Calculated properties

formula	space group	theory	remark	result
ScAl3C3	No. 62	r²SCAN+rVV10	-	magnetic moment 0.00 μB per formula unit
Cs2AgAuCl6	No. 225	r²SCAN+rVV10	-	magnetic moment 0.00 μB per formula unit
Fe5Al4	No. 139	DFT-r2SCAN	-	total spin moment 12.44 μB per formula unit
Mn7C	No. 123	DFT-r2SCAN	the magnetic order is undecided	magnetic moment per formula unit 0.00 μB
Na2SrI4	No. 65	r²SCAN+rVV10	-	total spin moment 0.00 μB per formula unit
CsI	Fm-3m	r²SCAN+rVV10	-	net magnetic moment 0.00 μB/formula unit
V6NiGa	No. 200	DFT-r2SCAN	-	net moment per formula unit 2.72 μB
vanadium(III) oxybromide (VOBr)	No. 59	HISS	other calculations of this phase find no net moment	net magnetic moment 2.00 μB/formula unit
TlW3Te3	No. 176	r²SCAN+rVV10	-	magnetic moment per formula unit 0.00 μB
Ag2MnF6	No. 12	optB86b-vdW	-	total spin moment 2.94 μB per formula unit
K3YH6	P21/c	DFT-r2SCAN	-	magnetic moment 0.00 μB/formula unit
Re3N	No. 187	r²SCAN+rVV10	-	magnetic moment per formula unit 0.00 μB